Simulation summary

We ran DFT-PBEsol on TiO<sub>2</sub> [#152] and found that its unit-cell volume (Z = 3) is 177.3 Å³.

We ran PET-MAD-S 1.6 (machine-learned potential) on BaC<sub>2</sub> [#191] and found that its unit-cell volume (Z = 1) is 37.14 Å³.

We ran DFT-HSE06 on La2NiCu [Amm2] and found that its unit-cell volume is 196.6 Å³ and its number of atoms in the cell is 8.

We ran r2SCAN+rVV10 on TiCu<sub>2</sub>Al<sub>5</sub> [#139] and found that its unit-cell volume is 226.8 Å³ and its number of atoms in the cell is 16.

When YZrO<sub>2</sub>N [#33] is calculated with DFT-r2SCAN, the unit-cell volume is 261.4 Å³ and the number of atoms in the cell is 20.

We ran DFT-r2SCAN on Tl4AgBr3I2 [C2/m] and found that its unit-cell volume (20 atoms) is 733.8 Å³ and its volume per atom is 36.69 Å³.

When Cu<sub>8</sub>Ga [#139] is calculated with PET-OMat-S (machine-learned potential), the unit-cell volume (18 atoms) is 218.6 Å³.

When Cr<sub>8</sub>Rh [#139] is calculated with DFT-r2SCAN, the unit-cell volume is 210.4 Å³ and the number of formula units Z is 2.

When ZnIn2Te3Se [Cm] is calculated with PET-OMat-S (machine-learned potential), the unit-cell volume (Z = 2) is 472.4 Å³.

When TlLaSe<sub>2</sub> [#227] is calculated with r2SCAN+rVV10, the unit-cell volume is 2017 Å³, the number of formula units Z is 16 and the volume per atom is 31.52 Å³.

We ran r2SCAN+rVV10 on WC-type ZrSe [P-6m2] and found that its unit-cell volume (Z = 1) is 39.86 Å³.

When Cs<sub>3</sub>RbNa<sub>2</sub>Sb<sub>2</sub> [#156] is calculated with PET-OMAD-S (machine-learned potential), the unit-cell volume is 341.6 Å³ and the number of atoms in the cell is 8.

We ran r2SCAN+rVV10 on SrUZrS<sub>6</sub> [#163] and found that its unit-cell volume is 475.2 Å³ and its number of formula units Z is 2.

We ran r2SCAN+rVV10 on In<sub>4</sub>PbBi<sub>3</sub> [#140] and found that its unit-cell volume is 930.6 Å³, its number of formula units Z is 4 and its volume per atom is 29.08 Å³.

When SrZnAl [Pnma] is calculated with DFT-r2SCAN, the unit-cell volume (12 atoms) is 290.4 Å³.

When MgZnS<sub>2</sub> [#9] is calculated with PET-OMAD-S (machine-learned potential), the unit-cell volume is 666.8 Å³, the number of formula units Z is 8 and the volume per atom is 20.84 Å³.

When K3Ag3F13 [P1] is calculated with r2SCAN+rVV10, the unit-cell volume is 295.1 Å³, the number of atoms in the cell is 19 and the volume per atom is 15.53 Å³.

We ran DFT-PBEsol on V<sub>2</sub>AlB<sub>2</sub> [#65] and found that its unit-cell volume (10 atoms) is 100.6 Å³.

We ran DFT-PBE on V<sub>9</sub>Ga<sub>2</sub>Sn [#47] and found that its unit-cell volume is 342.2 Å³, its number of atoms in the cell is 24 and its volume per atom is 14.26 Å³.

We ran DFT-HSE06 on Pt2AgGa [I4/mmm] and found that its unit-cell volume is 122.7 Å³, its number of atoms in the cell is 8 and its volume per atom is 15.34 Å³.

When SrNiSO6 [P312] is calculated with DFT-r2SCAN, the unit-cell volume is 102.8 Å³, the number of atoms in the cell is 9 and the volume per atom is 11.43 Å³.

When BaIrZnIn [#160] is calculated with PET-OMAD-S (machine-learned potential), the unit-cell volume (hexagonal axes, Z = 3) is 302.9 Å³.

We ran DFT-r2SCAN on SrMgO<sub>2</sub> [#62] and found that its unit-cell volume (16 atoms) is 221.0 Å³.

We ran DFT-r2SCAN on Li<sub>6</sub>O(O<sub>2</sub>)<sub>2</sub> [#157] and found that its unit-cell volume is 93.50 Å³ and its number of formula units Z is 1.